Calculated properties

Y2Pd14B5 (I41/amd) by r²SCAN -> ⟨ε_2^inter⟩ (800–2500 nm) 42
Sr2Ru7B8 (P42/m) by r²SCAN -> ⟨ε_2^inter⟩ (800–2500 nm) 18
Mg3Cu4P4 (Immm) by r²SCAN -> ⟨ε_2^inter⟩ (800–2500 nm) 7.9
Nb2NiGe2 (C2/m) by r²SCAN -> ⟨ε_2^inter⟩ (800–2500 nm) 39
TiTaW14 (Cmmm) by r²SCAN -> ⟨ε_2^inter⟩ (800–2500 nm) 35
Ta4NiSi (P4/mcc) by r²SCAN -> ⟨ε_2^inter⟩ (800–2500 nm) 40
MgAu6Zn5 (Immm) by r²SCAN -> ⟨ε_2^inter⟩ (800–2500 nm) 21
Sc5Rh6In (Cmmm) by r²SCAN -> ⟨ε_2^inter⟩ (800–2500 nm) 44
Y2Pt3Si5 (Ibam) by r²SCAN -> ⟨ε_2^inter⟩ (800–2500 nm) 30
Zr3ZnAl3 (C2/m) by r²SCAN -> ⟨ε_2^inter⟩ (800–2500 nm) 23
Y5MgIn6 (Immm) by r²SCAN -> ⟨ε_2^inter⟩ (800–2500 nm) 38
Sm2Al3Ge4 (Cmce) by r²SCAN -> ⟨ε_2^inter⟩ (800–2500 nm) 42
CrMn2Ni (P4/mmm) by r²SCAN -> ⟨ε_2^inter⟩ (800–2500 nm) 21
ScTi2P (Cmcm) by r²SCAN -> ⟨ε_2^inter⟩ (800–2500 nm) 33
Tb3InN (Pm-3m) by r²SCAN -> ⟨ε_2^inter⟩ (800–2500 nm) 4.5
Zr2GaN (P6_3/mmc) by r²SCAN -> ⟨ε_2^inter⟩ (800–2500 nm) 26
MoFeNiRh (I-4m2) by r²SCAN -> ⟨ε_2^inter⟩ (800–2500 nm) 49
TiTaNi4 (P4/mmm) by r²SCAN -> ⟨ε_2^inter⟩ (800–2500 nm) 18
LaZn2Ga2 (I4/mmm) by r²SCAN -> ⟨ε_2^inter⟩ (800–2500 nm) 24
Zr2Pd2Cu (P4/mbm) by r²SCAN -> ⟨ε_2^inter⟩ (800–2500 nm) 37
BaGa2Si2 (Cmcm) by r²SCAN -> ⟨ε_2^inter⟩ (800–2500 nm) 12
La3Pt8Ge (R3m) by r²SCAN -> ⟨ε_2^inter⟩ (800–2500 nm) 37
SrYBi2 (R-3m) by r2SCAN+rVV10 -> ⟨ε_2^inter⟩ (800–2500 nm) 14
La4Ni3C5 (C2/m) by r²SCAN -> ⟨ε_2^inter⟩ (800–2500 nm) 28
Ca3PtGa3Ge2 (P-62m) by r²SCAN -> ⟨ε_2^inter⟩ (800–2500 nm) 17
ScTi2Ru3 (P4/mmm) by r²SCAN -> ⟨ε_2^inter⟩ (800–2500 nm) 13
GeS (Amm2) by r2SCAN+rVV10 -> ⟨ε_2^inter⟩ (800–2500 nm) 1.5
CoNi2Pd (R3m) by r²SCAN -> ⟨ε_2^inter⟩ (800–2500 nm) 51
Sc6P2N (P2_1/c) by r²SCAN -> ⟨ε_2^inter⟩ (800–2500 nm) 26
MgAuGa (F-43m) by r²SCAN -> ⟨ε_2^inter⟩ (800–2500 nm) 26
MgRh4Si6 (I-42m) by r²SCAN -> ⟨ε_2^inter⟩ (800–2500 nm) 18
Sc2MoRu5B2 (P4/mbm) by r²SCAN -> ⟨ε_2^inter⟩ (800–2500 nm) 29